Formula & Space group & experiment & Method & Density [g/cc] & Decomposition energy ΔE$_d$ (compound minus competing phases) [meV atom⁻¹] & Cohesive energy per atom [eV atom⁻¹] \\
\hline
silicon dioxide & Pn$\bar{3}$m & SiO2 (amorphous, fused quartz fiber): density = 2.2 g/cm³; SiO2 (phase not stated): cohesive energy = 6.43 eV per atom (heats of formation) & r²SCAN & 3.71 & 338 & 6.13 \\